Simulation summary

We ran r2SCAN on the BCoW (210) surface (#62) (nonmagnetic calculation) and found that its surface formation energy is 3.41 J m⁻².
We ran r2SCAN on the α-O₇Sr₂V₂ (100) surface (#2) and found that its surface formation energy is 0.50 J m⁻².
We ran r2SCAN on the AlLaO₅Sr₂ (101) surface (#14) and found that its surface formation energy is 1.00 J m⁻².
When the MAX-phase CGaV₂ (112̄0) surface (d_slab = 5.8 Å) is calculated with GAM (remark: doubtful: it includes the strain energy of another functional's geometry), the surface formation energy is 2.77 J m⁻².
When the Li₄N₆Si₂Sr₃ (112̄) surface (#12) is calculated with r2SCAN, the surface formation energy is 0.93 J m⁻².
We ran r2SCAN+rVV10 on the SnTe₂ (0001) surface (#164) and found that its surface formation energy is 0.19 J m⁻².
We ran PET-OMat-S (machine-learned potential) on the (11-20) surface of CaPdCuZn (R3m) (4.3 Å film) and found that its surface formation energy is 0.91 J m⁻².
When the AlGaS₃ (110) surface (#9) is calculated with r2SCAN+rVV10 (remark: may be polar), the surface formation energy is 0.66 J m⁻².